Simulation summary

When monoclinic Fe3O10P2 in P21/c is calculated with r2SCAN+U, the asymptotic Curie temperature is -286 K.

When La2Co2Ga in Immm is calculated with r2SCAN (remark: The state that began with all its spins parallel has lost its moments, and lies 48 meV per spin above this order in r2SCAN, which is far less than parallel spins do in the model. So its spins don't follow the model, and none of these values can be relied on), the asymptotic Curie temperature is -366 K.

We ran r2SCAN+U+rVV10 on monoclinic Cl6FeK3Na in C2/c and found that its asymptotic Curie temperature is -1.9 K.

When triclinic Ag6CaF12 in P1 is calculated with r2SCAN, the asymptotic Curie temperature is -28 K.

When Bi2RuO5 in P21/c is calculated with r2SCAN, the asymptotic Curie temperature is -415 K.

We ran r2SCAN on 6H-perovskite Ba3InO9Ru2 and found that its asymptotic Curie temperature is 479 K.

When trigonal FeGaIrO6 in P-31c is calculated with r2SCAN+U, the asymptotic Curie temperature is -366 K.

When hexagonal Pt3Rh3V2 in P-6m2 is calculated with r2SCAN, the asymptotic Curie temperature is 112 K.

When tetragonal Cl2CrCs2F4 in I4/mmm is calculated with r2SCAN+U+rVV10, the asymptotic Curie temperature is -1.7 K.

We ran r2SCAN+U on monoclinic FMoO4P in C2/m (remark: Some of its fitted couplings may be false, so none of these values can be relied on) and found that its asymptotic Curie temperature is -4.9 K.

When triclinic C8H16Cl2CuHg2N8 in P-1 is calculated with r2SCAN+rVV10, the asymptotic Curie temperature is -0.63 K.

We ran r2SCAN+U on monoclinic CuMg2Nb2O8 in C2/c and found that its asymptotic Curie temperature is 13 K.